| crystal | symmetry | system | method | HSE06+TS exfoliation energy [meV/Å^2] |
|---|---|---|---|---|
| silicon monotelluride (SiTe) | No. 36 | scheme: MBD-FI, parts: layers | HSE06+TS (on r2SCAN+rVV10's structures) | 18.2 |